DFT results

Crystal & Space group & Functional & Result \\
\hline
rhombohedral Zn5Cd3Se4Te4 & R3m & Stillinger-Weber (force field) & unit cell volume (hexagonal axes) 1308 Å³; number of formula units Z 3 \\
orthorhombic SnCa2 & - & DFT-PBE & unit cell volume 382.2 Å³; number of formula units Z 4 \\